compound  symmetry  system  method  remark  result
Zn(BH4)2  I4122  -  r²SCAN  -  nearest neighbours (B–H) 1.21 Å; nearest neighbours (Zn–H) 1.85 Å
TiCrRuAl  F-43m  -  r²SCAN  -  mean Bader basin volume (Ti) 9.8 Å³; mean Bader basin volume (Cr) 13.8 Å³; mean Bader basin volume (Ru) 24.9 Å³; mean Bader basin volume (Al) 8.3 Å³
PbSnCl4  P21/c  -  r2SCAN+rVV10  -  distance to the next valence band 0.34 eV
IrOF2  Pca21  -  r2SCAN+rVV10  -  cohesive energy with spin-orbit coupling 4.23 eV/atom
SrZn2P2  P-3m1  at 300 K  r²SCAN  -  lattice thermal conductivity within one 100 nm grain (a) 5.6 W/(m K); lattice thermal conductivity within one 100 nm grain (b) 5.6 W/(m K); lattice thermal conductivity within one 100 nm grain (c) 3.4 W/(m K)
Sr2InBi2  Cmc21  -  r2SCAN+rVV10  -  elastic constant (C44) 11.6 GPa; elastic constant (C55) 17.3 GPa; elastic constant (C66) 14.2 GPa
film of α2-Ti3Al(0001) on trigonal SrGeTeO6(0001)  -  -  r2SCAN+rVV10 with HSE06 band edges  this method failed a lab check: a barrier's change between two metals on one substrate  electron barrier 2.58 eV; hole barrier 2.67 eV
SrTiIr  P4/nmm  -  r²SCAN  -  states at the Fermi level 1.10 per eV per atom
Ca2MgPtO6  P21/c  -  r²SCAN  -  states at the Fermi level 0.35 per eV per atom
Na2Li2B2O5  Cmcm  (001) surface, ending in half a plane of NaO over B, from the bulk band edges  HSE06  -  surface ionization energy 5.64 eV
NaTl4In3Br8  R-3m  -  r2SCAN+rVV10 shifted to the HSE06 gap  -  theoretical onset above band gap 0.15 eV; onset of direct absorption at 10 per μm 3.10 eV; direct absorption at 589 nm 0.81 per μm; efficiency of an ideal solar cell 0.5 μm thick by direct absorption 19.4 %
Na3P3O6N3H3·H2O  C2  -  r²SCAN  -  highest polar longitudinal frequency 3434 cm-1